First-principles data

Formula; Space group; System; Method; Distance from hafnium to the furthest atom in its first coordination sphere [Å]; (V − V0)/V0 [%]
Mg₆Hf₂ZrIn₃; C2/m, No. 12; 6 GPa; DFT-r2SCAN; 3.049; -6.959